Q: What does r2SCAN meta-GGA give for InGeF5 (Immm)?
A: The density of states effective mass of holes is 3.2 m0, the effective density of states in the valence band at room temperature is 1.4e+20 cm^-3 and the splitting of the top two valence bands is 2.35 eV.

Task: estimate the r2SCAN+rVV10 result for C10H24BrN2NaO5 (C2).
Answer: density of states effective mass of holes 17 m0, effective density of states in the valence band at room temperature 1.7e+21 cm^-3 and splitting of the top two valence bands 0.00 eV

Task: estimate the r2SCAN+rVV10 result for AgAuBr2 (C2/m).
Answer: density of states effective mass of holes 1.1 m0, effective density of states in the valence band at room temperature 2.7e+19 cm^-3 and splitting of the top two valence bands 0.26 eV

Task: estimate the r2SCAN+rVV10 result for Ta3Br7 (Cmce).
Answer: density of states effective mass of holes 9.8 m0, effective density of states in the valence band at room temperature 7.7e+20 cm^-3 and splitting of the top two valence bands 0.00 eV

Q: What does r2SCAN+rVV10 give for MnTiS4 (P2/m)?
A: The density of states effective mass of holes is 0.65 m0, the effective density of states in the valence band at room temperature is 1.3e+19 cm^-3 and the spacing between the uppermost valence band and the next one of like spin is 0.03 eV.

Q: What does r2SCAN+rVV10 give for PuSnBr6 (C2/m)?
A: The density of states effective mass of holes is 3.5 m0, the effective density of states in the valence band at room temperature is 1.6e+20 cm^-3 and the spacing between the uppermost valence band and the next one of like spin is 0.06 eV.

Q: What does r2SCAN+U+rVV10 give for Ni2CoCl6 (C2/m)?
A: The density of states effective mass of holes is 5.4 m0, the effective density of states in the valence band at room temperature is 3.2e+20 cm^-3 and the spacing between the uppermost valence band and the next one of like spin is 0.01 eV.

Q: What does r2SCAN+rVV10 give for RbHC4O4Cl6 (C2/c)?
A: The density of states effective mass of holes is 4.8 m0, the effective density of states in the valence band at room temperature is 2.6e+20 cm^-3 and the splitting of the top two valence bands is 0.03 eV.

Task: estimate the r2SCAN+rVV10 result for PrYNBr3 (C2/m).
Answer: density of states effective mass of holes 6.6 m0, effective density of states in the valence band at room temperature 4.2e+20 cm^-3 and splitting of the top two valence bands 0.37 eV

Task: estimate the r2SCAN+rVV10 result for In(O2)F4 (C2/m).
Answer: density of states effective mass of holes 5.1 m0, effective density of states in the valence band at room temperature 2.9e+20 cm^-3 and spacing between the uppermost valence band and the next one of like spin 0.05 eV

Q: What does r2SCAN+U+rVV10 give for CrICl2 (C2/m)?
A: The density of states effective mass of holes is 5.5 m0, the effective density of states in the valence band at room temperature is 3.2e+20 cm^-3 and the spacing between the uppermost valence band and the next one of like spin is 0.05 eV.